First-principles data

LaIr₂In₂ in I4/mmm | MACE-MPA-0 (machine-learned potential) | heat of formation: -0.25 eV/atom
Cs₃RbNa₂As₂ in P3m1 | SG4 | lowest zone-center optical phonon frequency (negative if imaginary): 34.12 cm^-1
wurtzite BeTe, +1.2% (0001) biaxial strain | DFT (PBEsol) | E_strain: 2.548 meV atom⁻¹ | avg. in-plane stress (+ = tension): 1.692 GPa
V₄MoSn in Cmmm | DFT (r2SCAN) | computed E_gap: 0.00 eV